Crystal & Space group & Case & Method & Remark & Result \\
\hline
Mg2BN2Br & C2/c & - & r2SCAN+rVV10 & - & ΔH_f -1.3 eV per atom \\
trigonal Ca2Au7Zn12 intermetallic & P-3, No. 147 & - & r2SCAN & - & theoretical band gap with SOC 0.00 eV \\
orthorhombic Sc2SeS2 & Immm, No. 71 & (011) surface plane & r2SCAN+rVV10 & - & specific surface energy 0.5 J/m² \\
cubic gold indium sulfide AuIn5S8 & F-43m, No. 216 & - & r2SCAN & - & average electron effective mass 0.11 m_e \\
orthorhombic La2Cu2Ga intermetallic & Cmmm, No. 65 & - & r2SCAN & - & magnitude of C_Q(Cu) 35.1 MHz; highest NQR transition frequency for Cu 17.6 MHz; V_zz at the Ga nucleus 6.49 ×10²¹ V/m²; asymmetry parameter of the electric field gradient at Ga 0.20; magnitude of C_Q(Ga) 26.8 MHz; highest NQR transition frequency for Ga 13.5 MHz \\
trigonal LaMnSbO6 & P-31c, No. 163 & - & r2SCAN & - & bulk modulus 152 GPa \\
orthorhombic Cu3TaSe2Te2 & Cmm2, No. 35 & - & HSE06 & - & theoretical energy band gap 1.9 eV \\
monoclinic Ag2Au6Zn3 intermetallic & C2/m, No. 12 & - & r2SCAN & - & elastic modulus c11 152 GPa; elastic modulus c12 129 GPa; elastic modulus c13 104 GPa; elastic modulus c22 134 GPa; elastic modulus c23 126 GPa; elastic modulus c33 168 GPa \\
monoclinic manganese platinum sulfide MnPtS4 & C2/m, No. 12 & - & r2SCAN+rVV10 & - & elastic modulus c44 41.1 GPa; elastic modulus c55 25.2 GPa; elastic modulus c66 30.5 GPa; elastic modulus c15 -12.6 GPa; elastic modulus c25 -13.2 GPa; elastic modulus c35 -36.7 GPa \\
tetragonal cesium uranium oxide Cs2UO4 & I4/mmm, No. 139 & electrons in the conduction band & HSE06+SOC & - & Seebeck coefficient α for a doping density of 1e+18/cm³ at room temperature -612 μV K⁻¹; Seebeck coefficient α for a doping density of 1e+19/cm³ at room temperature -414 μV K⁻¹; Seebeck coefficient α for a doping density of 1e+20/cm³ at room temperature -215 μV K⁻¹; Seebeck coefficient α for a doping density of 1e+21/cm³ at room temperature -43 μV K⁻¹ \\
orthorhombic magnesium tin oxide Mg3Sn2O7 & Cmc2_1, No. 36 & p-type carriers & r2SCAN+SOC & The holes are so heavy that they may hop rather than move in bands, which the calculation assumes & Seebeck coefficient α for a doping density of 1e+18/cm³ at 900 K 897 μV K⁻¹; Seebeck coefficient α for a doping density of 1e+19/cm³ at 900 K 698 μV K⁻¹; Seebeck coefficient α for a doping density of 1e+20/cm³ at 900 K 500 μV K⁻¹; Seebeck coefficient α for a doping density of 1e+21/cm³ at 900 K 302 μV K⁻¹ \\
orthorhombic calcium tin oxide Ca2SnO4 & Pbam, No. 55 & - & r2SCAN & - & one-dimensional root-mean-square displacement of oxygen at 0 K 5.4 pm; one-dimensional root-mean-square displacement of oxygen at room temperature 7.5 pm; one-dimensional root-mean-square displacement of calcium at 0 K 4.5 pm; one-dimensional root-mean-square displacement of calcium at room temperature 7.4 pm; one-dimensional root-mean-square displacement of tin at 0 K 3.0 pm; one-dimensional root-mean-square displacement of tin at room temperature 5.9 pm \\
monoclinic Bi3SbSe2Te4 & Pm, No. 6 & (010)-plane biaxial strain: +1% & rev-vdW-DF2 & - & strain-induced change in total energy 1.225 meV per atom; average in-plane stress (tensile positive) 0.602 GPa \\
orthorhombic ordered K0.75Na0.25Br & Cmmm, No. 65 & - & r2SCAN+rVV10 shifted to the HSE06 gap & - & a-axis refractive index at 589 nm 1.66; refractive index at 589 nm for light polarized along b 1.65; refractive index along the c axis at 589 nm 1.65 \\
monoclinic yttrium iridium fluoride YIrF7 & P2_1/c, No. 14 & - & r2SCAN & - & elastic modulus c11 96.3 GPa; elastic modulus c12 30.5 GPa; elastic modulus c13 44.7 GPa; elastic modulus c22 70.5 GPa; elastic modulus c23 47.4 GPa; elastic modulus c33 99.4 GPa \\
monoclinic Sr2(CN2)Cl2 & C2/m, No. 12 & substitutional lithium on the strontium site (Li_{Sr}) & HSE06 & further charges may be stable & acceptor ionization energy (0/-) 0.69 eV; (0/-) defect level below the bottom of the conduction band 4.77 eV \\
trigonal NiGaTeO6 & P-31c, No. 163 & - & r2SCAN+U & - & E_hull 145 meV per atom; ρ 6.09 g cm⁻³; formation energy E_f calculated with spin–orbit coupling (SOC) -1.287 eV per atom \\
trigonal cesium beryllium protactinium oxide Cs3Be2PaO6 & P-3m1, No. 164 & - & r2SCAN+SOC & - & valence-band spin splitting 0.00 meV; spin-splitting coefficient α_VB 0.00 eV Å; CB spin splitting 0.00 meV; linear spin-splitting coefficient of the conduction band 0.00 eV Å \\
trigonal Co3Fe2Pt intermetallic & P3m1, No. 156 & - & LDA & - & magnetization M 1.7 Bohr magnetons per atom \\
Mo2S2SeTe & - & two-dimensional crystal, +1.6% equibiaxial in-plane strain & PBEsol & - & strain-induced change in total energy 6.405 meV per atom; average in-plane stress (tensile positive) 2.160 N/m \\
monoclinic La4Co5Ir intermetallic & C2/m, No. 12 & - & r2SCAN & - & energy gain ΔE of the spin-spiral (SS) state vs. the lowest collinear state 0.0 meV per magnetic atom; spin-spiral rotation angle per unit length 0 ° per nm; deviation from collinearity of the nearest mutually rotated spins in the spin spiral 0.00 degrees \\
ZnSc2Se4 & Fd-3m & - & r2SCAN & - & ρ 4.70 g cm⁻³; decomposition energy (negative if stable) 14 meV per atom; cohesive energy (E_coh) 4.44 eV per atom \\
monoclinic AgPS3 & C2/m, No. 12 & - & r2SCAN+SOC & - & ratio of electrical conductivity to relaxation time at 900 K without doping 0.00079 ×10¹⁸ per Ω m s \\
Sr2LaYSe4 & P2/m & - & r2SCAN+rVV10 & - & V_zz at the La nucleus -1.18 ×10²¹ V/m²; asymmetry parameter of the electric field gradient at La 0.99; magnitude of C_Q(La) 5.85 MHz; highest NQR transition frequency for La 1.12 MHz; V_zz at the Y nucleus -0.53 ×10²¹ V/m²; asymmetry parameter of the electric field gradient at Y 0.43 \\